Simulation summary

TPSSh predicts that Ba2LaRuO6 (P-1) (remark: not the ground state) has a net moment of 3.0 μB/formula unit.